Simulation summary

With r2SCAN, we obtain for tetragonal Ba2TcO4 (No. 139) an electron DOS effective mass of 1.9 m_0, an effective DOS N_c (T = 300 K) of 6.5e+19 cm^-3, a separation between the lowest conduction band and the next one of the same spin of 0.06 eV, a hole effective mass of 2.0 m_0, a hole DOS mass m_dh of 4.0 m_0 and a VB effective density of states at 300 K of 2e+20 cm^-3.
With r2SCAN+rVV10, we obtain for orthorhombic TlCuNpSe3 (No. 63) an electron DOS effective mass of 4.5 m_0, an effective DOS N_c (T = 300 K) of 2.4e+20 cm^-3, a separation between the lowest conduction band and the next one of the same spin of 0.00 eV, a hole effective mass of 1.1 m_0, a hole DOS mass m_dh of 1.0 m_0 and a VB effective density of states at 300 K of 2.6e+19 cm^-3.
Calculations on PbMnCr2O8 (C2/m) with r2SCAN+U yield an electron DOS effective mass of 1.9 m_0, an effective DOS N_c (T = 300 K) of 6.3e+19 cm^-3, a separation between the lowest conduction band and the next one of the same spin of 0.11 eV, a hole effective mass of 14 m_0, a hole DOS mass m_dh of 15 m_0 and a VB effective density of states at 300 K of 1.4e+21 cm^-3.
Calculations on rhombohedral TlY(BO3)2 (No. 148) with r2SCAN yield an electron DOS effective mass of 0.90 m_0, an effective DOS N_c (T = 300 K) of 2.1e+19 cm^-3, an energy distance from the lowest conduction band to the next of 3.76 eV, a hole effective mass of 1.6 m_0, a hole DOS mass m_dh of 4.1 m_0 and a VB effective density of states at 300 K of 2.1e+20 cm^-3.
Calculations on monoclinic LiSrTiF6 (No. 9) with r2SCAN+U yield an electron DOS effective mass of 33 m_0, an effective DOS N_c (T = 300 K) of 4.8e+21 cm^-3, a separation between the lowest conduction band and the next one of the same spin of 0.00 eV, a ΔE from CBM to opposite-spin CBM of 0.65 eV, a hole DOS mass m_dh of 37 m_0 and a VB effective density of states at 300 K of 5.7e+21 cm^-3.
With r2SCAN, we obtain for PbB2O3F2 (P31m) an electron DOS effective mass of 2.2 m_0, an effective DOS N_c (T = 300 K) of 8.1e+19 cm^-3, an energy distance from the lowest conduction band to the next of 1.19 eV, a hole effective mass of 2.5 m_0, a hole DOS mass m_dh of 5.6 m_0 and a VB effective density of states at 300 K of 3.3e+20 cm^-3.
Calculations on monoclinic AgTiTeO6 (No. 15) with r2SCAN yield an electron DOS effective mass of 3.1 m_0, an effective DOS N_c (T = 300 K) of 1.3e+20 cm^-3, a separation between the lowest conduction band and the next one of the same spin of 0.06 eV, a hole effective mass of 3.1 m_0, a hole DOS mass m_dh of 4.1 m_0 and a VB effective density of states at 300 K of 2.1e+20 cm^-3.
Calculations on NaCa2CeO4 (I4/mmm) with r2SCAN+U yield an electron DOS effective mass of 1.3 m_0, an effective DOS N_c (T = 300 K) of 3.8e+19 cm^-3, a separation between the lowest conduction band and the next one of the same spin of 0.00 eV, a hole DOS mass m_dh of 28 m_0, a VB effective density of states at 300 K of 3.8e+21 cm^-3 and an energy offset ΔE to the next same-spin valence band of 2.91 eV.